DFT results

Cu2Al2SeS3 (space group C2) | DFT (r2SCAN) | Cu RMS displacement per axis at 298 K: 0.122 Å | Al RMS displacement per axis at 298 K: 0.090 Å | Se RMS displacement per axis at 298 K: 0.089 Å | S RMS displacement per axis at 298 K: 0.089 Å
matlockite-type lanthanum oxide chloride | DFT (r2SCAN) | La RMS displacement per axis at 298 K: 0.075 Å | O RMS displacement per axis at 298 K: 0.085 Å | Cl RMS displacement per axis at 298 K: 0.109 Å
HgAl2S4 (space group I-4) | DFT (r2SCAN) | Hg RMS displacement per axis at 298 K: 0.140 Å | Al RMS displacement per axis at 298 K: 0.102 Å | S RMS displacement per axis at 298 K: 0.107 Å
CuAu-ordered InGaSb2 | r2SCAN+rVV10 | In RMS displacement per axis at 298 K: 0.119 Å | Ga RMS displacement per axis at 298 K: 0.115 Å | Sb RMS displacement per axis at 298 K: 0.108 Å
AgB3O5 (space group Pna21) | DFT (r2SCAN) | Ag RMS displacement per axis at 298 K: 0.108 Å | B RMS displacement per axis at 298 K: 0.069 Å | O RMS displacement per axis at 298 K: 0.076 Å
Rb2Li2SiO4 (space group P-1) | DFT (r2SCAN) | Rb RMS displacement per axis at 298 K: 0.134 Å | Li RMS displacement per axis at 298 K: 0.110 Å | Si RMS displacement per axis at 298 K: 0.085 Å | O RMS displacement per axis at 298 K: 0.109 Å
AuGaO2 (space group R-3m) | DFT (r2SCAN) | Au RMS displacement per axis at 298 K: 0.076 Å | Ga RMS displacement per axis at 298 K: 0.067 Å | O RMS displacement per axis at 298 K: 0.072 Å
orthorhombic CaVO3 | r2SCAN+U | Ca RMS displacement per axis at 298 K: 0.085 Å | V RMS displacement per axis at 298 K: 0.060 Å | O RMS displacement per axis at 298 K: 0.079 Å
BaHf4(PO4)6 (space group R-3) | DFT (r2SCAN) | Ba RMS displacement per axis at 298 K: 0.167 Å | Hf RMS displacement per axis at 298 K: 0.067 Å | P RMS displacement per axis at 298 K: 0.072 Å | O RMS displacement per axis at 298 K: 0.110 Å